First-principles data

compound & symmetry & case & method & Ir IS vs. Ir metal [mm/s] \\
\hline
Y2Ir2Ga & C2/c & 193Ir Mössbauer spectrum & r2SCAN & 1.44 \\
K2FeIrO6 & Fm-3m & 193Ir Mössbauer spectrum & r2SCAN & 1.32 \\
Ir$_3$Na$_3$S$_8$Ti & R-3m & iridium-193 Mössbauer spectra & r2SCAN & -1.00 \\
InIrF6 & C2/m & 193Ir Mössbauer spectrum & r2SCAN+rVV10 & -3.07 \\
IrMnPtTa & Pmmm & iridium-193 Mössbauer spectra & r2SCAN & 0.62 \\
CoIr2Te6 & C2/m & 193Ir Mössbauer spectrum & r2SCAN & -0.60 \\
AgBaGa$_2$Ir & P4/mmm & iridium-193 Mössbauer spectra & r2SCAN & 0.33 \\
Ga$_2$InIr$_2$ & I4/mmm & iridium-193 Mössbauer spectra & r2SCAN & -0.14 \\
AlIrO$_6$Sr$_2$ & Fm-3m & iridium-193 Mössbauer spectra & r2SCAN & -0.32 \\
Ba12IrAg6 & R-3 & 193Ir Mössbauer spectrum & r2SCAN & 3.27 \\
B$_2$Ir$_2$LaN & I4/mmm & iridium-193 Mössbauer spectra & r2SCAN & 0.61 \\